Crystal; Space group; Case; Functional; Result
trigonal Bi2C40(CO3)3; P321; -; r²SCAN+rVV10; "density 3.44 g/cm³; energy above competing phases 13 meV/atom; cohesive energy 7.07 eV/atom; states at Fermi level 0.00 per eV per atom"
rhombohedral La2Cu9Cd8; R-3m; -; r2SCAN; "density 8.57 g/cm³; cohesive energy 2.81 eV/atom; states at Fermi level 0.40 per eV per atom"
monoclinic PbHgO2; C2/c; nonmagnetic calculation; r2SCAN; "density 9.72 g/cm³; cohesive energy 3.04 eV/atom"
Cd2V2O7; C2/m; -; r2SCAN; "density 4.71 g/cm³; energy above competing phases -41 meV/atom; cohesive energy 5.02 eV/atom"